Simulation summary

Sn2O(SO4) [P-421c], point defect v(O), lattice site 8e (0.16, 0.72, 0.01), growth environment where the defect forms most readily / r²SCAN with HSE06 band edges (remark: further charges may be stable; From another starting structure this defect rearranged the whole cell, so a lower form exists, its energies are upper limits, and its levels may be wrong) / formation energy with Fermi level at valence band top (charge +1): 0.41 eV / formation energy with Fermi level at valence band top (charge 0): 0.95 eV
roquesite (CuInS2), point defect v(In), at the allowed chemical potentials that minimize its formation energy / r²SCAN with HSE06 band edges / formation energy with Fermi level at valence band top (charge -3): 4.51 eV
Zr2N2Se [P63/mmc], point defect Zr(i), at the allowed chemical potentials that minimize its formation energy / r²SCAN with HSE06 band edges (remark: further charges may be stable) / formation energy with Fermi level at valence band top (charge +4): 1.55 eV / formation energy with Fermi level at valence band top (charge +3): 1.99 eV / formation energy with Fermi level at valence band top (charge +2): 2.77 eV
ordered AgGaTe0.5S1.5 [C2], point defect Sr(Ag), at the allowed chemical potentials that minimize its formation energy / r²SCAN with HSE06 band edges / formation energy with Fermi level at valence band top (charge +1): 0.34 eV / formation energy with Fermi level at valence band top (charge 0): 2.24 eV / formation energy with Fermi level at valence band top (charge -1): 4.33 eV
gallium arsenide, Br atom occupying an As lattice site, growth conditions most conducive to defect formation / r²SCAN with HSE06 band edges (remark: further charges may be stable) / formation energy with Fermi level at valence band top (charge +2): 0.37 eV / formation energy with Fermi level at valence band top (charge +1): 1.60 eV / formation energy with Fermi level at valence band top (charge -2): 5.78 eV
BiGeTe3 [P-31m], point defect I(Te), at the allowed chemical potentials that minimize its formation energy / r²SCAN+rVV10 with HSE06 band edges / formation energy with Fermi level at valence band top (charge +1): 0.71 eV / formation energy with Fermi level at valence band top (charge 0): 1.43 eV / formation energy with Fermi level at valence band top (charge -1): 1.79 eV
YGaS3 [Ama2], point defect Ga(S), 4b lattice site, (x, y, z) = (0.25, 0.07, 0.71), growth limit where this defect forms most easily / r²SCAN+rVV10 with HSE06 band edges / formation energy with Fermi level at valence band top (charge +3): -1.59 eV / formation energy with Fermi level at valence band top (charge +2): 0.00 eV / formation energy with Fermi level at valence band top (charge +1): 0.89 eV / formation energy with Fermi level at valence band top (charge -1): 5.05 eV / formation energy with Fermi level at valence band top (charge -2): 7.55 eV / formation energy with Fermi level at valence band top (charge -3): 10.66 eV
Ag2GeTe2S [Cmc21], point defect S(Ge), at the allowed chemical potentials that minimize its formation energy / r²SCAN+rVV10 with HSE06 band edges (remark: further charges may be stable) / formation energy with Fermi level at valence band top (charge 0): 1.97 eV / formation energy with Fermi level at valence band top (charge -1): 2.03 eV / formation energy with Fermi level at valence band top (charge -2): 2.58 eV